La2Mg4NiPd (space group Amm2) | r2SCAN | convex hull distance ΔE_hull 3 meV/atom | cohesion energy 3.30 eV atom⁻¹ | N(EF) 0.56 per eV per atom | bare Sommerfeld coefficient 10.56 mJ/(mol K²) | mass density 4.86 g/cm³
NiAsSe (space group P21/c) | r2SCAN | convex hull distance ΔE_hull 0.0 meV/atom | cohesion energy 3.67 eV atom⁻¹ | N(EF) 0.53 per eV per atom | bare Sommerfeld coefficient 3.78 mJ/(mol K²) | mass density 6.87 g/cm³; vs measured: NiAsSe (jolliffeite, Pa-3): density = 7.1 g/cm³